Formula; Space group; Case; Theory; Remark; Result; experiment
PbCdUO6; Cmmm; -; r²SCAN; -; "shear modulus 44 GPa; Young's modulus 119 GPa"; -
Ca2NCl; R-3m; at 600 K; r²SCAN; -; "median v_g (heat carriers, lowest-κ direction) 2.3 km s⁻¹; median relaxation time of heat-carrying phonons along the lowest-κ direction 2.9 ps"; -
Y2IrPt3Al4; P-4m2; 193Ir Mössbauer spectrum; r²SCAN; -; isomer shift at Ir nuclei with respect to a metallic Ir absorber 0.19 mm/s; -
monoclinic Nb2PdSe2S4; C2/m; -; r2SCAN+rVV10; -; "monolayer thickness between outermost atomic centers 3.98 angstrom; d_interlayer (bulk) 6.08 angstrom; nearest atom-pair distance across the interlayer gap 3.46 angstrom"; -
tetragonal LaLuScAg3; I4/mmm; -; MACE-MPA-0 (machine-learned potential); -; ΔH_f -0.3 eV per atom; -
monoclinic GaAlIr2Te8; P2; -; r2SCAN+D4; -; ΔH_f -0.3 eV per atom; -
Mg5In2Ga4O8(PO4)4; C2/m; -; r²SCAN; -; calculated band-gap energy 4.2 eV; -
rhombohedral Mg13Ir3; R-3c; -; r²SCAN; -; ΔH_f -0.3 eV per atom; -
monoclinic AgMg2InSe4; Cm; -; HSE06 with spin–orbit coupling; -; "intrinsic Seebeck coefficient at 600 K -613 μV/K; intrinsic Seebeck coefficient at 900 K -417 μV/K"; -
monoclinic TaSn3S5TeSe2; Pm; -; optB88-vdW; -; "D(E) averaged from about 0.4 eV below to about 0.4 eV above E_F 0.282 states/eV per atom; energy of mixing ΔE_mix (reference states: TaSn3S5Se3 and TaSn3S5Te3, both in space group Pm) 5.280 meV/atom"; -
pyrochlore-type In2Si2O7; -; holes; r2SCAN with spin–orbit coupling; -; "S (300 K, doping 1e+18 cm⁻³) 780 μV/K; S (300 K, doping 1e+19 cm⁻³) 582 μV/K; S (300 K, doping 1e+20 cm⁻³) 384 μV/K; S (300 K, doping 1e+21 cm⁻³) 191 μV/K"; -
CaNiSn3; Cmmm; -; r²SCAN; -; "CIELAB lightness L* 77; CIELAB a* 0.00; CIE b* 0.00; C* value in CIELAB color space 0.00"; -
hexagonal YAgSi; P-62m; (10-10) surface, a half-occupied layer of YAgSi termination above Ag; r²SCAN; -; half the trace of the surface stress tensor (tensile positive) 0.3 N/m; -
rhombohedral Cu4Hf7S16; R3m; -; r²SCAN; -; volume per atom 21 Å^3/atom; -
triclinic RbHg2NpBr8; P-1; -; r2SCAN+rVV10; -; "absolute value of the spin moment μ_S at the Np site (SOC included) 3.62 Bohr magnetons; total spin magnetization with SOC 3.88 μB per formula unit"; -
TeO3(01-12) on a NaHF2(01-12) substrate; -; -; r2SCAN+rVV10 with HSE06 band edges; -; "VBO (film − the substrate) 0.50 eV; CBO (film − the substrate) -5.76 eV"; -
CsLaS2; R3m; -; r²SCAN; -; ΔH_f -2.2 eV per atom; -
TeSe; I4/mmm; (112) surface, ending in TeSe over TeSe; r2SCAN+rVV10; -; "outward relaxation of surface Te atoms relative to the slab center 0.17 angstrom; outward relaxation of surface Se atoms relative to the slab center -0.13 angstrom"; -
tetragonal Li2SnF6; P4_2/mnm; electrons; HSE06 with spin–orbit coupling; -; "S (600 K, doping 1e+18 cm⁻³) -551 μV/K; S (600 K, doping 1e+19 cm⁻³) -354 μV/K; S (600 K, doping 1e+20 cm⁻³) -169 μV/K; S (600 K, doping 1e+21 cm⁻³) -44 μV/K"; -
monoclinic CaTa2O(P4O13)(P2O7); C2/m; Ca_Ta, Wyckoff position 4g (0, 0.24, 0), chemical potential limit giving the lowest defect formation energy; r2SCAN with HSE06 band edges; further charges may be stable; midgap formation energy 4.70 eV; -
HfS2; P21/m; holes; HSE06 with spin–orbit coupling; -; "maximum power factor per unit relaxation time (PF/τ) at 300 K 13 ×10¹⁰ W/(m K² s); maximum power factor per unit relaxation time (PF/τ) at 600 K 40 ×10¹⁰ W/(m K² s); maximum power factor per unit relaxation time (PF/τ) at 900 K 65 ×10¹⁰ W/(m K² s)"; -
triclinic C20H16Br2; P-1; 4.5 GPa; optB86b-vdW; -; calculated direct band gap 3.139 eV; -
HfRhNiCu; Pmmm; +1.6% biaxial strain in the (001) plane, other dimensions held; PBEsol; without LO-TO splitting; highest phonon wavenumber at q = 0 (without LO–TO splitting) 229 cm-1; -
rhombohedral AuSbS2; R-3m; -; r2SCAN+rVV10; -; "m_n* parallel to the (001) plane 0.20 m0; electron effective mass along the c axis 1.9 m0"; -
La6As2PTe3; C2/m; -; r2SCAN+rVV10; metallic, and in good metals electrons carry most of the heat; "bulk-to-shear modulus ratio 1.79; longitudinal speed of sound 4.33 km s⁻¹; shear wave velocity 2.45 km s⁻¹; average elastic wave velocity v_m 2.72 km s⁻¹; Debye temperature 258 K; amorphous limit of the lattice thermal conductivity 0.52 W m-1 K-1"; -
orthorhombic Pr3SbO7; Cmcm; (110) surface, a half-occupied layer of O termination above O, from the bulk band edges; r²SCAN; 4f levels left out; surface ionization energy 5.9 eV; -
orthorhombic MoO3; Pnma; -; r²SCAN; has imaginary modes; "electronic dielectric constant 5.25; ionic dielectric constant 44.9; refr. index 2.29; birefringence 0.502; R (below E_g) 0.154; electronic polarisability 7.73 Å³ per formula unit"; electronic permittivity 5.7, refractive index 2.3
orthorhombic CsYMnS3; Cmcm; -; r2SCAN+rVV10; -; ΔH_f -1.8 eV per atom; -
orthorhombic W2RhPt; Pmm2; -; r²SCAN; -; density of states at the Fermi level 0.47 per eV per atom; -
trigonal InGa2PAs2; P3m1; neutral Vac_As (next to 4 In), 36-atom host supercell, chemical potentials taken from the elemental phases; MACE-MPA-0 (machine-learned potential); -; energy of formation 1.2 eV; -
tetragonal La4SiBi2; I-42d; -; r2SCAN+rVV10; -; ΔH_f -1.0 eV per atom; -
orthorhombic Sr3TaAs3O; Pnma; -; r2SCAN+rVV10; -; "r.m.s. amplitude of vibration of arsenic parallel to the a axis at 298 K 0.103 angstrom; rms displacement u_rms of As along [010] at T = 298 K 0.100 angstrom; rms vibrational amplitude of arsenic in the c direction at 298 K 0.103 angstrom; r.m.s. amplitude of vibration of oxygen parallel to the a axis at 298 K 0.087 angstrom; rms displacement u_rms of O along [010] at T = 298 K 0.098 angstrom; rms vibrational amplitude of oxygen in the c direction at 298 K 0.102 angstrom"; -